Computed values

compound & symmetry & case & theory & remark & result \\
\hline
TmAcWO6 & P312 & O vacancy & r²SCAN with HSE06 band edges & further charges may be stable; 4f levels left out & (2+/+) CTL above the VBM 3.48 eV; (2+/+) CTL below the CBM 1.20 eV; (+/0) CTL above the VBM 3.78 eV; (+/0) CTL below the CBM 0.89 eV \\
HfO$_2$ & Pca2$_1$ & complex formed by a zirconium substitutional on hafnium and a lanthanum substitutional on hafnium (Zr$_{\mathrm{Hf}}$–La$_{\mathrm{Hf}}$) & PBE0 & - & (0/-) CTL above the VBM 1.13 eV \\
AgAlSiSe$_4$ & I$\bar{4}$ & silicon on the aluminum site (Si$_{\mathrm{Al}}$) & HSE06 & - & (+/-) CTL above the VBM 2.16 eV; (+/-) CTL below the CBM 0.78 eV \\
4H-SiC & - & complex formed by the fluorine interstitial and a beryllium substitutional on silicon (F$_{\mathrm{i}}$–Be$_{\mathrm{Si}}$) & r2SCAN & Be_Si–F_i can rearrange into a lower defect & (0/-) CTL above the VBM 0.71 eV; (-/3-) CTL above the VBM 2.36 eV \\
tetragonal YOF & P4/nmm & Zr on Y's site & HSE06 & - & (+/0) CTL above the VBM 5.11 eV; (+/0) CTL below the CBM 1.53 eV; (0/-) CTL above the VBM 5.73 eV; (0/-) CTL below the CBM 0.91 eV \\
In8As7P & F-43m & interstitial As & r²SCAN+rVV10 with HSE06 band edges & - & (2+/+) CTL above the VBM 0.13 eV; (2+/+) CTL below the CBM 0.40 eV; (+/0) CTL above the VBM 0.42 eV; (+/0) CTL below the CBM 0.11 eV \\
corundum (Al$_2$O$_3$) & - & complex formed by an aluminum monovacancy and a silicon substitutional on aluminum (V$_{\mathrm{Al}}$–Si$_{\mathrm{Al}}$) & HSE06 & Si_Al–v_Al(+3) can rearrange into a lower defect; the host may rearrange around Si_Al–v_Al(+3); Si_Al–v_Al(+2) can rearrange into a lower defect; the host may rearrange around Si_Al–v_Al(+2); Si_Al–v_Al can rearrange into a lower defect & (3+/2+) CTL above the VBM 0.20 eV; (3+/2+) CTL below the CBM 7.90 eV \\
Ba2NH & R-3m & K on Ba's site & HSE06 & - & (3+/2+) CTL above the VBM 0.47 eV; (3+/2+) CTL below the CBM 1.51 eV; (2+/-) CTL above the VBM 1.11 eV; (2+/-) CTL below the CBM 0.87 eV \\